monoclinic Sr₃Ac₂UN₆ (C2/m) was studied in DFT-r2SCAN, where its electrons per atom (filled shells, U 5f) equals 2.6, its band centre from the valence band top (filled shells, U 5f) equals -1.14 eV, its electrons per atom (filled shells, N 2p) equals 4.1 and its band centre from the valence band top (filled shells, N 2p) equals -1.38 eV.
Within r2SCAN+U, Fe-langasite Sr₃Fe₃SbSi₂O₁₄ (temp. 300 K) is found to have a lattice thermal conductivity of 1.3 W/(m K), an isotopically pure lattice thermal conductivity of 1.3 W/(m K), a lattice thermal conductivity in 100 nm grains of 1.2 W/(m K), a lattice thermal diffusivity of 0.57 mm²/s, an isochoric heat capacity of 2.25 MJ/(m³ K) and a heat capacity weighted anharmonic linewidth percent of frequency of 4.4.
Within DFT-r2SCAN, tetragonal Ba₂Zn₃AlGe₄ (P4̄m2) is found to have a resistivity times mean free path along worst axis of 265 ×10⁻¹⁶ Ω m².
Within r2SCAN+U+rVV10 shifted to the HSE06 gap, trigonal CsSmMnBr₆ (P312) is found to have a refractive index at long wavelengths of 1.74, an electronic permittivity of 3.04, a refractive index at 589 nm of 1.78, a birefringence at long wavelengths of 0.014, a birefringence at 589 nm of 0.017 and a Abbe number of 30.
Within DFT-HSE06, cubic ZrIrCo₄ (F4̄3m) (+1.5% [001] uniaxial strain) is found to have a density of states within about 0.2 eV of the Fermi level of 0.448 states/eV per atom, a spin polarisation near the Fermi level of -8.03 % and a largest spin moment on one atom of 2.154 μB.
Measurements on PbCO3 (Pnma) find a formation enthalpy of -699.1 kJ/mol, or -1.449 eV/atom (orthorhombic, 298 K). cerussite (PbCO₃) was studied in DFT-PBE, where its formation energy equals -1.39 eV/atom.
tetragonal YAgSn (P4/nmm) was studied in DFT-r2SCAN, where its states at Fermi level with spin-orbit coupling equals 0.22 per eV per atom.
A complex of C incorporated on the O sublattice and Hf incorporated on the Ga sublattice in monoclinic Ga₂O₃ was studied in DFT-HSE06, where its metastable transition level above valence band (+1/0) equals 3.43 eV, its metastable transition level below conduction band (+1/0) equals 0.75 eV, its metastable transition level above valence band (0/-1) equals 3.01 eV and its metastable transition level below conduction band (0/-1) equals 1.17 eV.
Free holes in trigonal Er₂O₂S (P3̄m1) was studied in r2SCAN + spin-orbit coupling, where its Seebeck coefficient at 600 K (doping 1e+18 per cm³) equals 673 μV/K, its Seebeck coefficient at 600 K (doping 1e+19 per cm³) equals 475 μV/K, its Seebeck coefficient at 600 K (doping 1e+20 per cm³) equals 282 μV/K and its Seebeck coefficient at 600 K (doping 1e+21 per cm³) equals 112 μV/K.
Within DFT-PBEsol, triclinic Pd₂Pt₁₃ (P1̄) is found to have a computed band gap of 0.00 eV.
Within RPA+ on HSE06's orbitals, Sn migration by the interstitial mechanism in GaN (wurtzite, charge +4) (remark: In r2SCAN a form with the displaced host atom further from the guest, or the host further rearranged, lies up to 0.5 eV below the lowest compact form; this method missed its lab check) is found to have a migration barrier (within the (0 0 1) plane) of 2.10 eV.
F on O's site next to Ti on Zr's site in monoclinic ZrO2 (P21/c) was studied in DFT-HSE06 (remark: the host may rearrange around Ti_Zr(+2)), where its binding energy (positive if they attract) (Fermi level at the host's own trapped hole's level) equals -0.16 eV.